{"formula": "Na3Np2HfS6", "sg": "C2/m", "xc": "r2SCAN meta-GGA", "resistivity–mean free path product along the worst axis [×10⁻¹⁶ Ω m²]": 127}
{"formula": "V3C", "sg": "Cmcm", "xc": "r2SCAN meta-GGA", "resistivity–mean free path product along the worst axis [×10⁻¹⁶ Ω m²]": 13.7}
{"formula": "ordered Ba0.5Sr2.5Mg2", "sg": "P4/mmm", "xc": "r2SCAN meta-GGA", "resistivity–mean free path product along the worst axis [×10⁻¹⁶ Ω m²]": 57.3, "transport spin polarization [%]": 6}
{"formula": "Sn2Rh4Sr", "sg": "P4_2/mnm", "xc": "r2SCAN meta-GGA", "resistivity–mean free path product along the worst axis [×10⁻¹⁶ Ω m²]": 25.3}
{"formula": "Ir4Sr2GeAs3", "sg": "P-4m2", "xc": "r2SCAN meta-GGA", "resistivity–mean free path product along the worst axis [×10⁻¹⁶ Ω m²]": 75.1}
{"formula": "AlNiZr2", "sg": "P-1", "xc": "r2SCAN meta-GGA", "resistivity–mean free path product along the worst axis [×10⁻¹⁶ Ω m²]": 26.5}
{"formula": "PtNbTiHf", "sg": "P4mm", "xc": "r2SCAN meta-GGA", "resistivity–mean free path product along the worst axis [×10⁻¹⁶ Ω m²]": 14.5}
{"formula": "Ni2NbTi2", "sg": "P4/mbm", "xc": "r2SCAN meta-GGA", "resistivity–mean free path product along the worst axis [×10⁻¹⁶ Ω m²]": 24.0, "transport spin polarization [%]": 6}
{"formula": "Sr8In", "sg": "I4/mmm", "xc": "r2SCAN meta-GGA", "resistivity–mean free path product along the worst axis [×10⁻¹⁶ Ω m²]": 36.5}
{"formula": "La2Fe3CoSi4", "sg": "P-4m2", "xc": "r2SCAN meta-GGA", "resistivity–mean free path product along the worst axis [×10⁻¹⁶ Ω m²]": 32.7}
{"formula": "In2Ag4Mg3", "sg": "P-3m1", "xc": "r2SCAN meta-GGA", "resistivity–mean free path product along the worst axis [×10⁻¹⁶ Ω m²]": 18.1}
{"formula": "GaFe8Hf3", "sg": "R3m", "xc": "r2SCAN meta-GGA", "resistivity–mean free path product along the worst axis [×10⁻¹⁶ Ω m²]": 23.1, "transport spin polarization [%]": 43}
{"formula": "Y4ZrAl5", "sg": "P4/mmm", "xc": "r2SCAN meta-GGA", "resistivity–mean free path product along the worst axis [×10⁻¹⁶ Ω m²]": 45.3, "transport spin polarization [%]": -4}
{"formula": "InTaTi2", "sg": "P4/mmm", "xc": "r2SCAN meta-GGA", "resistivity–mean free path product along the worst axis [×10⁻¹⁶ Ω m²]": 37.4}
{"formula": "BaCuSnAs2", "sg": "C2/m", "xc": "r2SCAN+rVV10", "resistivity–mean free path product along the worst axis [×10⁻¹⁶ Ω m²]": 57.6}
{"formula": "Ti2Ba2O5", "sg": "P4/mmm", "xc": "r2SCAN+U", "resistivity–mean free path product along the worst axis [×10⁻¹⁶ Ω m²]": 488}